At the HSE06, intrinsic part, bands filled at 300 K level, HfNbP (P-62m, No. 189) shows a σSH (HSE06) of -958 ħ/e S/cm and a σSH (HSE06, spin ∥ spin current) of 338 ħ/e S/cm.